Simulation summary

| Compound | Symmetry | System | Method | Remark | Formation energy [eV atom⁻¹] | observed |
|---|---|---|---|---|---|---|
| alpha-GeSe | Pnma | - | PET-MAD (a learned potential that was trained on r2SCAN), at its own relaxed structure and not DFT's | - | -0.19 | formation enthalpy = -50.3 kJ/mol (298.15 K, fluorine combustion calorimetry) |
| Sr3In4Ge4 | Immm | - | r²SCAN | - | -0.41 | - |
| AgAlTe2 | P42/m | - | WC | - | -0.16 | - |
| Ba2La2O2S3 | C2/m | - | DFT-LDA | - | -2.76 | - |
| monoclinic Br4 Cl2 Cs2 Np1 | C2/m | - | r2SCAN+rVV10 | - | -2.09 | - |
| tetragonal In1 N2 Ti1 W1 | P4mm | - | r²SCAN | - | -0.91 | - |
| orthorhombic Co3 Fe1 | Imma | - | r²SCAN | - | -0.11 | - |
| hexagonal Ni3 Ta1 | P6_3/mmc | - | HSE | - | -0.27 | - |
| tetragonal In1 Zr2 | I4/mmm | - | HSE | - | -0.28 | - |
| cubic Mo1 Pt1 Ti2 | Fm-3m | - | SevenNet-l3i5 (machine-learned potential) | - | -0.69 | - |
| orthorhombic Se4 Sn2 Y1 | Cmcm | - | r2SCAN+rVV10 | - | -0.99 | - |
| Mo3SSe5 | P3m1 | - | rev-vdW-DF2 | doubtful: it includes the strain energy of another functional's geometry | -0.49 | - |
| orthorhombic Mg1 O3 V1 | Cmcm | - | r²SCAN | - | -2.86 | - |
| orthorhombic Er1 Ni1 Ru1 | Imma | - | r²SCAN | - | -0.43 | - |
| YCu2Si2 | I4/mmm | - | r²SCAN | - | -0.63 | - |
| hexagonal Al1 O2 Ti4 Zn1 | P-6m2 | - | r²SCAN | - | -1.50 | - |
| orthorhombic Ag2 Ge1 Sr1 Te4 | I222 | - | r2SCAN+rVV10 | - | -0.53 | - |
| SnO(SO4) | P4122 | - | HSE | - | -1.38 | - |
| BaTiSe3 | P63/mmc | - | r2SCAN+rVV10 | - | -1.77 | - |
| hexagonal Cl2 H1 Y1 | P6_3/mmc | - | RPA@r2SCAN | doubtful: it includes the strain energy of another functional's geometry | -2.02 | - |
| Pb3CdSnS5 | R3m | - | GGA-PBEsol | - | -0.52 | - |
| hexagonal Ge1 Te1 Zr2 | P6_3/mmc | - | GGA-PBEsol | - | -0.96 | - |
| orthorhombic Ba2 Bi1 O9 Sc1 Sn2 | Cmmm | - | OFR2 | doubtful: it includes the strain energy of another functional's geometry | -2.30 | - |
| monoclinic Ni3 Pd3 Sn2 | P2_1/m | SL with (m, n) = (2, 2) | GGA-PBEsol | - | -0.33 | - |